First-principles data

crystal, symmetry, theory, result
Ga2TeSe2, "I4_1md, No. 109", r2SCAN+rVV10 and r2SCAN, electron Frohlich coupling 0.630; electron polaron binding 16 meV; electron polaron mass 0.42 m_e; hole Frohlich coupling 0.950; hole polaron binding 24 meV; hole polaron mass 1.3 m_e
BaGa(BO3)F2, "P6_3/m, No. 176", r²SCAN, electron Frohlich coupling 3.18; electron polaron binding 156 meV; electron polaron mass 0.98 m_e; hole Frohlich coupling 10.3; mean longitudinal polar phonon 47 meV
Hf2Pt2GaSb, "I-42d, No. 122", r²SCAN, electron Frohlich coupling 0.295; electron polaron binding 6.7 meV; electron polaron mass 0.85 m_e; hole Frohlich coupling 0.313; hole polaron binding 7.1 meV
Sr6Nb2O11, "P1, No. 1", r²SCAN, electron Frohlich coupling 3.83; electron polaron binding 250 meV; electron polaron mass 3.6 m_e; mean longitudinal polar phonon 62 meV
BaSrZnS3, "Pnma, No. 62", r2SCAN+rVV10 and r2SCAN, electron Frohlich coupling 1.66; electron polaron binding 58 meV; electron polaron mass 0.68 m_e; hole Frohlich coupling 2.63; hole polaron binding 93 meV
Ba3MoO6, "C2/m, No. 12", r²SCAN, electron Frohlich coupling 3.03; electron polaron binding 183 meV; electron polaron mass 1.8 m_e; hole Frohlich coupling 4.36; hole polaron binding 268 meV; hole polaron mass 5.7 m_e
LaCuMgTe3, "P2_1/m, No. 11", r2SCAN+rVV10 and r2SCAN, electron Frohlich coupling 0.888; electron polaron binding 20 meV; electron polaron mass 0.49 m_e; hole Frohlich coupling 1.22; hole polaron binding 27 meV; hole polaron mass 0.80 m_e
Sr4BiNTe, "I4mm, No. 107", r2SCAN+rVV10 and r2SCAN, electron Frohlich coupling 1.13; electron polaron binding 30 meV; electron polaron mass 0.39 m_e; hole Frohlich coupling 1.64; hole polaron binding 44 meV; hole polaron mass 0.99 m_e
Zn2NCl, "Pna2_1, No. 33", r²SCAN, electron Frohlich coupling 2.17; electron polaron binding 56 meV; electron polaron mass 0.43 m_e; hole Frohlich coupling 5.50; mean longitudinal polar phonon 25 meV
Cs2ZrSe3, Cmcm, r2SCAN+rVV10 and r2SCAN, electron Frohlich coupling 3.10; electron polaron binding 55 meV; hole Frohlich coupling 3.18; hole polaron binding 55 meV; mean longitudinal polar phonon 18 meV
Cd2P3I, "C2/c, No. 15", r²SCAN, electron Frohlich coupling 0.841; electron polaron binding 12 meV; electron polaron mass 0.34 m_e; hole Frohlich coupling 1.17; hole polaron binding 17 meV; hole polaron mass 0.70 m_e